Calculations on the (100) surface of Ru2Si3 (space group Pbcn) (ending in Si over Si and Ru, from the bulk band edges) with DFT-HSE06 yield an E_vac − E_VBM of 5.2 eV.

With r²SCAN+rVV10, we obtain for the (0001) surface of Bi2SiS4 (space group R-3m) an E_vac − E_VBM of 5.9 eV.

With DFT-r2SCAN, we obtain for ZnCu2SiSe2S2(110) (space group C2, no. 5) (top layer a half layer of Se, then Zn, from the bulk band edges) an E_vac − E_VBM of 5.2 eV.

Calculations on the (010) surface of Ho(TeO3)Cl (space group Pnma) (ending in O over HoTeOCl, from the bulk band edges) with DFT-HSE06 (remark: 4f levels left out) yield an E_vac − E_VBM of 8.2 eV.

With r²SCAN+rVV10, we obtain for ZnLiKS2(001) (space group I-4m2, no. 119) an E_vac − E_VBM of 3.1 eV.

Calculations on FeAsTe(010) (space group P2_1/c, no. 14) (9.1 Å film) with DFT-HSE06 yield an E_vac − E_VBM of 5.7 eV.

With DFT-PBEsol, we obtain for an ultrathin sheet of CdAt2 (space group R-3m, no. 166) (1 layer) an E_vac − E_VBM of 5.8 eV.

With DFT-HSE06, we obtain for ZnCuAgSiTe4(001) (space group I-4, no. 82) (top layer Ag (out of AgCu), then 2 Te, from the bulk band edges) an E_vac − E_VBM of 4.7 eV.

Calculations on the (10-10) surface of Ge3Te2Se (space group P3m1) (ending in half a plane of GeTe over GeSe, from the bulk band edges) with r²SCAN+rVV10 yield an E_vac − E_VBM of 4.7 eV.

With DFT-HSE06, we obtain for the (001) surface of MnSO4 (space group Cmcm) (ending in half a plane of Mn over O, from the bulk band edges) an E_vac − E_VBM of 6.6 eV.

Calculations on InTeS(10-2) (space group P2_1/c, no. 14) with r²SCAN+rVV10 yield an E_vac − E_VBM of 6.2 eV.

With DFT-r2SCAN, we obtain for the (10-10) surface of Cs2HfF6 (space group P-3m1) (ending in Cs over F, from the bulk band edges) an E_vac − E_VBM of 7.7 eV.